Calculated properties

| Formula | Symmetry | Functional | Lowest Γ-point phonon frequency excluding acoustic modes (imaginary reported as negative) [cm⁻¹] |
|---|---|---|---|
| MgGeP2 | I-42d | MACE-MPA-0 (machine-learned potential) | 105.0 |